palmierite-type Ba₃Nb₂O₈ in R3̄m, mobile electrons
functional: r2SCAN + SOC
Seebeck coefficient at 600 K and a carrier concentration of 1e+18 cm⁻³: -670 μV/K
Seebeck coefficient at 600 K and a carrier concentration of 1e+19 cm⁻³: -474 μV/K
Seebeck coefficient at 600 K and a carrier concentration of 1e+20 cm⁻³: -299 μV/K
Seebeck coefficient at 600 K and a carrier concentration of 1e+21 cm⁻³: -155 μV/K

tetragonal Be₂GeSiAs₄ in I4̄, valence-band holes
functional: r2SCAN + SOC
remark: The undoped crystal's own electrons and holes change the coefficient by 10 μV/K or more up to 10¹⁸ per cm³ at 900 K, and the second set's often at heavier doping and lower temperature too. Those values hang on the gap, and on giving electrons and holes the same relaxation time. r2SCAN usually makes a gap too narrow. HSE06 gives these bands a gap of 1.15 eV
Seebeck coefficient at 600 K and a carrier concentration of 1e+18 cm⁻³: 557 μV/K
Seebeck coefficient at 600 K and a carrier concentration of 1e+19 cm⁻³: 362 μV/K
Seebeck coefficient at 600 K and a carrier concentration of 1e+20 cm⁻³: 186 μV/K
Seebeck coefficient at 600 K and a carrier concentration of 1e+21 cm⁻³: 71 μV/K

monoclinic Na₂GeS₃ in P2₁/c, mobile electrons
functional: r2SCAN + SOC
Seebeck coefficient at 600 K and a carrier concentration of 1e+18 cm⁻³: -648 μV/K
Seebeck coefficient at 600 K and a carrier concentration of 1e+19 cm⁻³: -452 μV/K
Seebeck coefficient at 600 K and a carrier concentration of 1e+20 cm⁻³: -268 μV/K
Seebeck coefficient at 600 K and a carrier concentration of 1e+21 cm⁻³: -109 μV/K

monoclinic barium trimolybdate in P2₁/c, valence-band holes
functional: r2SCAN + SOC
remark: The holes are so heavy that they may hop rather than move in bands, which the calculation assumes
Seebeck coefficient at 600 K and a carrier concentration of 1e+18 cm⁻³: 808 μV/K
Seebeck coefficient at 600 K and a carrier concentration of 1e+19 cm⁻³: 609 μV/K
Seebeck coefficient at 600 K and a carrier concentration of 1e+20 cm⁻³: 411 μV/K
Seebeck coefficient at 600 K and a carrier concentration of 1e+21 cm⁻³: 214 μV/K

monoclinic BiInO₄ in P2/c, mobile electrons
functional: HSE06 + SOC
Seebeck coefficient at 600 K and a carrier concentration of 1e+18 cm⁻³: -357 μV/K
Seebeck coefficient at 600 K and a carrier concentration of 1e+19 cm⁻³: -172 μV/K
Seebeck coefficient at 600 K and a carrier concentration of 1e+20 cm⁻³: -52 μV/K

triclinic PtSi₃P₂ in P1, valence-band holes
functional: HSE06 + SOC
Seebeck coefficient at 600 K and a carrier concentration of 1e+18 cm⁻³: 575 μV/K
Seebeck coefficient at 600 K and a carrier concentration of 1e+19 cm⁻³: 380 μV/K
Seebeck coefficient at 600 K and a carrier concentration of 1e+20 cm⁻³: 206 μV/K
Seebeck coefficient at 600 K and a carrier concentration of 1e+21 cm⁻³: 81 μV/K

rhombohedral barium bismuthate in R3̄, valence-band holes
functional: HSE06 + SOC
Seebeck coefficient at 600 K and a carrier concentration of 1e+18 cm⁻³: 584 μV/K
Seebeck coefficient at 600 K and a carrier concentration of 1e+19 cm⁻³: 505 μV/K
Seebeck coefficient at 600 K and a carrier concentration of 1e+20 cm⁻³: 307 μV/K
Seebeck coefficient at 600 K and a carrier concentration of 1e+21 cm⁻³: 105 μV/K

Cu2Al2TeS3 in C2, electrons
functional: r2SCAN + SOC
Seebeck coefficient at 600 K and a carrier concentration of 1e+18 cm⁻³: -427 μV/K
Seebeck coefficient at 600 K and a carrier concentration of 1e+19 cm⁻³: -236 μV/K
Seebeck coefficient at 600 K and a carrier concentration of 1e+20 cm⁻³: -99 μV/K

Mg2ZnN2 in I4/mmm, electrons
functional: HSE06 + SOC
Seebeck coefficient at 600 K and a carrier concentration of 1e+18 cm⁻³: -601 μV/K
Seebeck coefficient at 600 K and a carrier concentration of 1e+19 cm⁻³: -404 μV/K
Seebeck coefficient at 600 K and a carrier concentration of 1e+20 cm⁻³: -214 μV/K
Seebeck coefficient at 600 K and a carrier concentration of 1e+21 cm⁻³: -74 μV/K

pseudowollastonite-type strontium metasilicate, valence-band holes
functional: HSE06 + SOC
remark: The holes are so heavy that they may hop rather than move in bands, which the calculation assumes
Seebeck coefficient at 600 K and a carrier concentration of 1e+18 cm⁻³: 812 μV/K
Seebeck coefficient at 600 K and a carrier concentration of 1e+19 cm⁻³: 614 μV/K
Seebeck coefficient at 600 K and a carrier concentration of 1e+20 cm⁻³: 416 μV/K
Seebeck coefficient at 600 K and a carrier concentration of 1e+21 cm⁻³: 217 μV/K

orthorhombic yttrium oxynitrate in Pcca, mobile electrons
functional: r2SCAN + SOC
remark: The electrons are so heavy that they may hop rather than move in bands, which the calculation assumes
Seebeck coefficient at 600 K and a carrier concentration of 1e+18 cm⁻³: -829 μV/K
Seebeck coefficient at 600 K and a carrier concentration of 1e+19 cm⁻³: -631 μV/K
Seebeck coefficient at 600 K and a carrier concentration of 1e+20 cm⁻³: -432 μV/K
Seebeck coefficient at 600 K and a carrier concentration of 1e+21 cm⁻³: -232 μV/K

monoclinic Ag₂In₂GeSe₆ in Cc, mobile electrons
functional: r2SCAN + SOC
remark: The undoped crystal's own electrons and holes change the coefficient by 10 μV/K or more up to 10¹⁸ per cm³ at 900 K, and the second set's often at heavier doping and lower temperature too. Those values hang on the gap, and on giving electrons and holes the same relaxation time. r2SCAN usually makes a gap too narrow. HSE06 gives these bands a gap of 1.34 eV
Seebeck coefficient at 600 K and a carrier concentration of 1e+18 cm⁻³: -374 μV/K
Seebeck coefficient at 600 K and a carrier concentration of 1e+19 cm⁻³: -190 μV/K
Seebeck coefficient at 600 K and a carrier concentration of 1e+20 cm⁻³: -71 μV/K

monoclinic FePTe in P2₁/c, valence-band holes
functional: r2SCAN + SOC
remark: The undoped crystal's own electrons and holes change the coefficient by 10 μV/K or more up to 10¹⁹ per cm³ at 900 K, and the second set's often at heavier doping and lower temperature too. Those values, of which some even have their sign reversed, hang on the gap, and on giving electrons and holes the same relaxation time. r2SCAN usually makes a gap too narrow
Seebeck coefficient at 600 K and a carrier concentration of 1e+18 cm⁻³: 796 μV/K
Seebeck coefficient at 600 K and a carrier concentration of 1e+19 cm⁻³: 604 μV/K
Seebeck coefficient at 600 K and a carrier concentration of 1e+20 cm⁻³: 407 μV/K
Seebeck coefficient at 600 K and a carrier concentration of 1e+21 cm⁻³: 215 μV/K

AgCuAl2Te4 in I-42m, electrons
functional: HSE06 + SOC
Seebeck coefficient at 600 K and a carrier concentration of 1e+18 cm⁻³: -446 μV/K
Seebeck coefficient at 600 K and a carrier concentration of 1e+19 cm⁻³: -266 μV/K
Seebeck coefficient at 600 K and a carrier concentration of 1e+20 cm⁻³: -127 μV/K

rocksalt erbium antimonide, valence-band holes
functional: hybrid DFT (HSE06)
Seebeck coefficient at 600 K and a carrier concentration of 1e+18 cm⁻³: -9 μV/K
Seebeck coefficient at 600 K and a carrier concentration of 1e+19 cm⁻³: -9 μV/K
Seebeck coefficient at 600 K and a carrier concentration of 1e+20 cm⁻³: -8 μV/K
Seebeck coefficient at 600 K and a carrier concentration of 1e+21 cm⁻³: 8 μV/K

orthorhombic Hg₂ZnO₃ in Cmc2₁, mobile electrons
functional: r2SCAN + SOC
remark: The undoped crystal's own electrons and holes change the coefficient by 10 μV/K or more up to 10¹⁹ per cm³ at 300 K, up to 10²⁰ at 600 K and up to 10²⁰ at 900 K, and the second set's often at heavier doping and lower temperature too. Those values hang on the gap, and on giving electrons and holes the same relaxation time. r2SCAN usually makes a gap too narrow. HSE06 gives these bands a gap of 0.08 eV
Seebeck coefficient at 600 K and a carrier concentration of 1e+18 cm⁻³: -62 μV/K
Seebeck coefficient at 600 K and a carrier concentration of 1e+19 cm⁻³: -72 μV/K
Seebeck coefficient at 600 K and a carrier concentration of 1e+20 cm⁻³: -107 μV/K

Sr2ScO3F in P4/nmm, holes
functional: HSE06 + SOC
Seebeck coefficient at 600 K and a carrier concentration of 1e+18 cm⁻³: 687 μV/K
Seebeck coefficient at 600 K and a carrier concentration of 1e+19 cm⁻³: 488 μV/K
Seebeck coefficient at 600 K and a carrier concentration of 1e+20 cm⁻³: 291 μV/K
Seebeck coefficient at 600 K and a carrier concentration of 1e+21 cm⁻³: 119 μV/K

CaB2S3O13 in P21/m, holes
functional: r2SCAN + SOC
remark: The holes are so heavy that they may hop rather than move in bands, which the calculation assumes
Seebeck coefficient at 600 K and a carrier concentration of 1e+18 cm⁻³: 815 μV/K
Seebeck coefficient at 600 K and a carrier concentration of 1e+19 cm⁻³: 616 μV/K
Seebeck coefficient at 600 K and a carrier concentration of 1e+20 cm⁻³: 418 μV/K
Seebeck coefficient at 600 K and a carrier concentration of 1e+21 cm⁻³: 222 μV/K

Pb2PdBr6 in P21/c, holes
functional: HSE06 + SOC
Seebeck coefficient at 600 K and a carrier concentration of 1e+18 cm⁻³: 707 μV/K
Seebeck coefficient at 600 K and a carrier concentration of 1e+19 cm⁻³: 509 μV/K
Seebeck coefficient at 600 K and a carrier concentration of 1e+20 cm⁻³: 311 μV/K
Seebeck coefficient at 600 K and a carrier concentration of 1e+21 cm⁻³: 119 μV/K

cubic Cs₂PtH₆ in Fm3̄m, mobile electrons
functional: r2SCAN + SOC
Seebeck coefficient at 600 K and a carrier concentration of 1e+18 cm⁻³: -688 μV/K
Seebeck coefficient at 600 K and a carrier concentration of 1e+19 cm⁻³: -490 μV/K
Seebeck coefficient at 600 K and a carrier concentration of 1e+20 cm⁻³: -294 μV/K
Seebeck coefficient at 600 K and a carrier concentration of 1e+21 cm⁻³: -116 μV/K

Ni2In-type strontium fluoride, mobile electrons
functional: HSE06 + SOC
Seebeck coefficient at 600 K and a carrier concentration of 1e+18 cm⁻³: -498 μV/K
Seebeck coefficient at 600 K and a carrier concentration of 1e+19 cm⁻³: -303 μV/K
Seebeck coefficient at 600 K and a carrier concentration of 1e+20 cm⁻³: -128 μV/K

monoclinic SnGe₄O₉ in C2, mobile electrons
functional: r2SCAN + SOC
Seebeck coefficient at 600 K and a carrier concentration of 1e+18 cm⁻³: -727 μV/K
Seebeck coefficient at 600 K and a carrier concentration of 1e+19 cm⁻³: -529 μV/K
Seebeck coefficient at 600 K and a carrier concentration of 1e+20 cm⁻³: -334 μV/K
Seebeck coefficient at 600 K and a carrier concentration of 1e+21 cm⁻³: -155 μV/K

monoclinic SbAsTe₃ in C2/m, valence-band holes
functional: r2SCAN + SOC
remark: The undoped crystal's own electrons and holes change the coefficient by 10 μV/K or more up to 10¹⁸ per cm³ at 300 K, up to 10¹⁹ at 600 K and up to 10²⁰ at 900 K, and the second set's often at heavier doping and lower temperature too. Those values, of which some even have their sign reversed, hang on the gap, and on giving electrons and holes the same relaxation time. r2SCAN usually makes a gap too narrow. HSE06 gives these bands a gap of 0.35 eV
Seebeck coefficient at 600 K and a carrier concentration of 1e+18 cm⁻³: -27 μV/K
Seebeck coefficient at 600 K and a carrier concentration of 1e+19 cm⁻³: 123 μV/K
Seebeck coefficient at 600 K and a carrier concentration of 1e+20 cm⁻³: 192 μV/K
Seebeck coefficient at 600 K and a carrier concentration of 1e+21 cm⁻³: 98 μV/K

wurtz-kesterite Li₂ZnSnSe₄, valence-band holes
functional: HSE06 + SOC
Seebeck coefficient at 600 K and a carrier concentration of 1e+18 cm⁻³: 620 μV/K
Seebeck coefficient at 600 K and a carrier concentration of 1e+19 cm⁻³: 423 μV/K
Seebeck coefficient at 600 K and a carrier concentration of 1e+20 cm⁻³: 236 μV/K
Seebeck coefficient at 600 K and a carrier concentration of 1e+21 cm⁻³: 81 μV/K

triclinic ZnAl₂Se₃S in P1, valence-band holes
functional: HSE06 + SOC
Seebeck coefficient at 600 K and a carrier concentration of 1e+18 cm⁻³: 735 μV/K
Seebeck coefficient at 600 K and a carrier concentration of 1e+19 cm⁻³: 537 μV/K
Seebeck coefficient at 600 K and a carrier concentration of 1e+20 cm⁻³: 342 μV/K
Seebeck coefficient at 600 K and a carrier concentration of 1e+21 cm⁻³: 161 μV/K

monoclinic Zn₂Al₂S₅ in P2₁, mobile electrons
functional: r2SCAN + SOC
Seebeck coefficient at 600 K and a carrier concentration of 1e+18 cm⁻³: -463 μV/K
Seebeck coefficient at 600 K and a carrier concentration of 1e+19 cm⁻³: -277 μV/K
Seebeck coefficient at 600 K and a carrier concentration of 1e+20 cm⁻³: -165 μV/K

monoclinic CaGe₄O₉ in C2, valence-band holes
functional: r2SCAN + SOC
remark: The holes are so heavy that they may hop rather than move in bands, which the calculation assumes
Seebeck coefficient at 600 K and a carrier concentration of 1e+18 cm⁻³: 858 μV/K
Seebeck coefficient at 600 K and a carrier concentration of 1e+19 cm⁻³: 660 μV/K
Seebeck coefficient at 600 K and a carrier concentration of 1e+20 cm⁻³: 461 μV/K
Seebeck coefficient at 600 K and a carrier concentration of 1e+21 cm⁻³: 262 μV/K

tetragonal Sr₄SbAsO in I4mm, mobile electrons
functional: HSE06 + SOC
Seebeck coefficient at 600 K and a carrier concentration of 1e+18 cm⁻³: -441 μV/K
Seebeck coefficient at 600 K and a carrier concentration of 1e+19 cm⁻³: -249 μV/K
Seebeck coefficient at 600 K and a carrier concentration of 1e+20 cm⁻³: -96 μV/K

hexagonal tungsten sulfoselenide in P6̄m2, valence-band holes
functional: r2SCAN + SOC
remark: The undoped crystal's own electrons and holes change the coefficient by 10 μV/K or more up to 10¹⁸ per cm³ at 600 K and up to 10¹⁹ at 900 K, and the second set's often at heavier doping and lower temperature too. Those values hang on the gap, and on giving electrons and holes the same relaxation time. r2SCAN usually makes a gap too narrow. HSE06 gives these bands a gap of 0.98 eV
Seebeck coefficient at 600 K and a carrier concentration of 1e+18 cm⁻³: 560 μV/K
Seebeck coefficient at 600 K and a carrier concentration of 1e+19 cm⁻³: 378 μV/K
Seebeck coefficient at 600 K and a carrier concentration of 1e+20 cm⁻³: 190 μV/K
Seebeck coefficient at 600 K and a carrier concentration of 1e+21 cm⁻³: 54 μV/K

trigonal SrZn₂As₂ in P3̄m1, mobile electrons
functional: r2SCAN + SOC
remark: The undoped crystal's own electrons and holes change the coefficient by 10 μV/K or more up to 10¹⁸ per cm³ at 900 K, and the second set's often at heavier doping and lower temperature too. Those values hang on the gap, and on giving electrons and holes the same relaxation time. r2SCAN usually makes a gap too narrow. HSE06 gives these bands a gap of 1.05 eV
Seebeck coefficient at 600 K and a carrier concentration of 1e+18 cm⁻³: -468 μV/K
Seebeck coefficient at 600 K and a carrier concentration of 1e+19 cm⁻³: -273 μV/K
Seebeck coefficient at 600 K and a carrier concentration of 1e+20 cm⁻³: -102 μV/K
Seebeck coefficient at 600 K and a carrier concentration of 1e+21 cm⁻³: -61 μV/K

InGa2F9 in P321, holes
functional: r2SCAN + SOC
remark: The holes are so heavy that they may hop rather than move in bands, which the calculation assumes
Seebeck coefficient at 600 K and a carrier concentration of 1e+18 cm⁻³: 846 μV/K
Seebeck coefficient at 600 K and a carrier concentration of 1e+19 cm⁻³: 647 μV/K
Seebeck coefficient at 600 K and a carrier concentration of 1e+20 cm⁻³: 449 μV/K
Seebeck coefficient at 600 K and a carrier concentration of 1e+21 cm⁻³: 253 μV/K

orthorhombic MgHg₂S₃ in Imm2, mobile electrons
functional: HSE06 + SOC
Seebeck coefficient at 600 K and a carrier concentration of 1e+18 cm⁻³: -351 μV/K
Seebeck coefficient at 600 K and a carrier concentration of 1e+19 cm⁻³: -169 μV/K
Seebeck coefficient at 600 K and a carrier concentration of 1e+20 cm⁻³: -53 μV/K